We ran r²SCAN with HSE06 band edges on a Si-site vacancy in Cu2MgSiSe4 [Pmn2_1, No. 31] (remark: further charges may be stable) and found that its relaxation energy (hole capture at charge -2) is 0.11 eV and its emission width at 300 K (hole capture at charge -2) is 0.18 eV. When a Sn-on-Se antisite defect in β-SnSe is calculated with r²SCAN+rVV10 with HSE06 band edges (remark: By its imaginary polar vibration the perfect crystal would distort at 0 K, and these numbers are for the undistorted form), the relaxation energy (hole capture at charge -1) is 0.15 eV, the mean phonon energy (hole capture at charge -1) is 13 meV and the lower bound on the Huang Rhys factor (hole capture at charge -1) is 11.4.